When Pt2Nb3TaSi4 (space group Cm, no. 8) is calculated with HSE06, the cell volume (20 atoms) is 302.3 Å³. When WYC2 (space group Pnma, no. 62) is calculated with r2SCAN, the cell volume is 208.3 Å³ and the number of atoms in the cell is 16.